Q: What does HSE06 hybrid DFT give for tetragonal Ce2Pt4ZnSn3 (P-4m2)?
A: The net spin moment is 0.22 μB per atom.

Task: estimate the HSE06 hybrid DFT result for trigonal Cs2LiCrBr6 (P-3m1) (spins 120° spiral).
Answer: net spin moment 0.00 μB per atom

Task: estimate the r2SCAN meta-GGA result for monoclinic Y2Fe14Ga3C2 (C2/m).
Answer: net spin moment 1.62 μB per atom

Task: estimate the r2SCAN meta-GGA result for monoclinic CoPd2Te4 (C2/m).
Answer: net spin moment 0.00 μB per atom

Q: What does HSE06 hybrid DFT give for CsCl-type RuGa?
A: The net spin moment is 0.00 μB per atom.

Q: What does LDA (VWN) give for monoclinic Ru2CoNi2 (C2/m)?
A: The net spin moment is 0.51 μB per atom.

Q: What does r2SCAN+rVV10 give for CaYSb (I4/mmm)?
A: The net spin moment is 0.21 μB per atom.

Q: What does HSE06 hybrid DFT give for orthorhombic Nb2Mo5Co (Pmmm)?
A: The net spin moment is 0.24 μB per atom.